First-principles data

We ran PET-OMAD-S (machine-learned potential) on Pb2STe (I-42d) and found that its volume of the unit cell (16 atoms) is 638.0 Å³ and its volume per atom is 39.88 Å³. When KBiSn2O6 (R3) is calculated with LAK, the volume of the unit cell (hexagonal axes) is 411.3 Å³, the number of atoms in the cell is 30 and the volume per atom is 13.71 Å³. We ran DFT-r2SCAN on trigonal Pa2BaO6 (P-3m1) and found that its volume of the unit cell is 133.6 Å³ and its number of atoms in the cell is 9. We ran DFT (LDA) on InAl2P2N (P3m1) and found that its volume of the unit cell (Z = 1) is 108.6 Å³. When orthorhombic AlAg3La2 (Fmmm) is calculated with DFT-PBEsol, the volume of the unit cell is 1105 Å³, the number of formula units Z is 8 and the volume per atom is 23.01 Å³. We ran SevenNet-0 (machine-learned potential) on cubic CuBC4N4 (copper(I) tetracyanoborate) (P-43m) and found that its volume of the unit cell (10 atoms) is 159.2 Å³ and its volume per atom is 15.92 Å³. When orthorhombic ZnCu6Pd5 (Immm) is calculated with DFT-r2SCAN, the volume of the unit cell is 315.1 Å³ and the number of atoms in the cell is 24. When tetragonal Sn2PbLi3 (P4/mmm) is calculated with DFT-r2SCAN, the volume of the unit cell is 128.6 Å³ and the number of formula units Z is 1. When cubic AuRuSc2 (Fm-3m) is calculated with DFT-r2SCAN, the volume of the unit cell (16 atoms) is 283.0 Å³ and the volume per atom is 17.69 Å³. When rhombohedral Te (tellurium) (R-3m) is calculated with r²SCAN+rVV10, the volume of the unit cell (hexagonal axes, 3 atoms) is 95.58 Å³. We ran DFT-r2SCAN on rhombohedral ZnRhSr2 (R3m) and found that its volume of the unit cell (hexagonal axes, Z = 3) is 390.2 Å³. We ran DFT-r2SCAN on tetragonal CdAu2LiCs (I-4m2) and found that its volume of the unit cell (10 atoms) is 266.6 Å³ and its volume per atom is 26.66 Å³. We ran PET-MAD-S 1.6 (machine-learned potential) on monoclinic WHfN (Cm) and found that its volume of the unit cell is 241.5 Å³, its number of atoms in the cell is 18 and its volume per atom is 13.41 Å³. When sillenite-type TiBi12O20 is calculated with HSEsol, the volume of the unit cell (Z = 2) is 1030 Å³. We ran DFT-HSE06 on tetragonal VBa3O5 (I4/mcm) and found that its volume of the unit cell (36 atoms) is 627.5 Å³. We ran PBE+U on orthorhombic Fe6Rb2O7 (Pnnm) and found that its volume of the unit cell is 438.6 Å³ and its number of formula units Z is 2. We ran r²SCAN+U on CuCoIrO6 (P-1) and found that its volume of the unit cell is 181.1 Å³, its number of formula units Z is 2 and its volume per atom is 10.06 Å³. When monoclinic lutetium sesquioxide is calculated with CHGNet 0.3.0 (machine-learned potential), the volume of the unit cell (Z = 6) is 387.2 Å³ and the volume per atom is 12.91 Å³. We ran DFT-PBEsol on monoclinic AlGa6InN8 (Pm) and found that its volume of the unit cell is 187.5 Å³ and its number of atoms in the cell is 16. When triclinic Ag2CaSrO4 (P-1) is calculated with DFT-r2SCAN, the volume of the unit cell is 115.3 Å³ and the number of formula units Z is 1. When hexagonal Ru2Zr (P6_3/mmc) is calculated with DFT-PBEsol, the volume of the unit cell (Z = 4) is 192.5 Å³ and the volume per atom is 16.04 Å³. When rhombohedral SnZn3CdO6 (R3m) is calculated with DFT-HSE06, the volume of the unit cell (hexagonal axes, Z = 3) is 416.4 Å³ and the volume per atom is 12.62 Å³. We ran PET-OMat-S (machine-learned potential) on cubic Cs2UBr6 (dicesium uranium hexabromide) (Fm-3m) and found that its volume of the unit cell (36 atoms) is 1503 Å³. We ran r²SCAN+rVV10 on plumboselite (Pb3O5Se) and found that its volume of the unit cell (36 atoms) is 641.2 Å³.